Computed values

ScSbTe [P4/nmm] was studied in DFT-PBEsol, where its calculated band gap equals 0.00 eV.
A (001)-oriented surface of LiCu₂SbS₄ [I4̄2m] was studied in r²SCAN+rVV10 (remark: may be polar), where its surface energy equals 0.88 J/m2.